Simulation summary

r2SCAN+rVV10 predicts that Ba1 Bi2 O1 Sc2 (P4/mmm, #123) has a mean interband ε2 from 800 to 2500 nm of 9.7.